DFT results

We ran r2SCAN+U on tetragonal VGaMgO₄ (P4₁) and found that its field gradient Vzz (Mg) is 0.24 ×10²¹ V/m², its field gradient's asymmetry (Mg) is 0.63, its quadrupole coupling size (Mg) is 1.15 MHz, its highest NQR line (Mg) is 0.323 MHz, its field gradient Vzz (Ga) is -2.21 ×10²¹ V/m² and its field gradient's asymmetry (Ga) is 0.92.